DFT results

Al$_{2}$NiZr$_{3}$C (Fd-3m) by r2SCAN meta-GGA => energy above hull (E$_{hull}$) 0.0 meV per atom, energy of cohesion 5.98 eV/atom, N(E$_{F}$) 0.46 per eV per atom, bare electronic specific heat coefficient γ 7.63 mJ/(mol K²), mass per unit volume 5.95 g/cc
Ir$_{3}$BaSi$_{2}$ (P6/mmm) by r2SCAN meta-GGA => energy above hull (E$_{hull}$) 73 meV per atom, energy of cohesion 6.18 eV/atom, N(E$_{F}$) 0.29 per eV per atom, bare electronic specific heat coefficient γ 4.08 mJ/(mol K²), mass per unit volume 12.2 g/cc, DFT+SOC formation energy -0.701 eV/atom
TiCu$_{2}$Sb (P4/mmm) by r2SCAN meta-GGA => energy above hull (E$_{hull}$) 120 meV per atom, energy of cohesion 3.92 eV/atom, N(E$_{F}$) 0.42 per eV per atom, bare electronic specific heat coefficient γ 3.96 mJ/(mol K²), mass per unit volume 8.05 g/cc, DFT+SOC formation energy -0.162 eV/atom
Nb6VRh (I4/mmm) by r2SCAN meta-GGA => energy above hull (E$_{hull}$) 47 meV per atom, energy of cohesion 6.22 eV/atom, N(E$_{F}$) 0.73 per eV per atom, bare electronic specific heat coefficient γ 13.68 mJ/(mol K²), mass per unit volume 8.75 g/cc
Ir$_{3}$Ni (Imm2) by r2SCAN meta-GGA => energy above hull (E$_{hull}$) 50 meV per atom, energy of cohesion 6.47 eV/atom, N(E$_{F}$) 0.86 per eV per atom, bare electronic specific heat coefficient γ 8.12 mJ/(mol K²), mass per unit volume 19.47 g/cc, DFT+SOC formation energy 0.033 eV/atom
Fe$_{2}$Si (P-62m) by r2SCAN meta-GGA => energy above hull (E$_{hull}$) 14 meV per atom, energy of cohesion 4.89 eV/atom, N(E$_{F}$) 0.42 per eV per atom, bare electronic specific heat coefficient γ 2.97 mJ/(mol K²), mass per unit volume 6.71 g/cc; vs lab value: Fe2Si (phase not stated): density = 7 g/cm³
Ga$_{3}$AuPd$_{2}$Mg$_{3}$ (P-62m) by r2SCAN meta-GGA => energy above hull (E$_{hull}$) 47 meV per atom, energy of cohesion 3.32 eV/atom, N(E$_{F}$) 0.29 per eV per atom, bare electronic specific heat coefficient γ 6.21 mJ/(mol K²), mass per unit volume 7.61 g/cc, DFT+SOC formation energy -0.513 eV/atom
CuS$_{2}$ (Pnnm) by r2SCAN meta-GGA => energy above hull (E$_{hull}$) 7 meV per atom, energy of cohesion 3.46 eV/atom, N(E$_{F}$) 0.42 per eV per atom, bare electronic specific heat coefficient γ 2.97 mJ/(mol K²), mass per unit volume 4.32 g/cc; vs lab value: CuS2 (pyrite type, Pa-3): density = 4.24 g/cm³
V$_{4}$SiC$_{2}$S (P-6m2) by r2SCAN meta-GGA => energy above hull (E$_{hull}$) 106 meV per atom, energy of cohesion 5.89 eV/atom, N(E$_{F}$) 0.55 per eV per atom, bare electronic specific heat coefficient γ 10.40 mJ/(mol K²), mass per unit volume 5.33 g/cc
SrMg2Zn9 (R-3m) by r2SCAN meta-GGA => energy above hull (E$_{hull}$) 15 meV per atom, energy of cohesion 1.74 eV/atom, N(E$_{F}$) 0.29 per eV per atom, bare electronic specific heat coefficient γ 8.3 mJ/(mol K²), mass per unit volume 5.89 g/cc
UAs2 (P4/nmm) by r2SCAN meta-GGA => energy above hull (E$_{hull}$) 0.0 meV per atom, energy of cohesion 4.62 eV/atom, N(E$_{F}$) 0.46 per eV per atom, bare electronic specific heat coefficient γ 3.24 mJ/(mol K²), mass per unit volume 9.80 g/cc, DFT+SOC formation energy -0.909 eV/atom; vs lab value: Sommerfeld coefficient = 5.7 mJ/(mol K²) (powder, adiabatic calorimetry), formation enthalpy = -252 kJ/mol (298 K)
Pt5InSb (P4/mmm) by r2SCAN meta-GGA => energy above hull (E$_{hull}$) 0.0 meV per atom, energy of cohesion 5.18 eV/atom, N(E$_{F}$) 0.18 per eV per atom, bare electronic specific heat coefficient γ 2.94 mJ/(mol K²), mass per unit volume 16.43 g/cc, DFT+SOC formation energy -0.367 eV/atom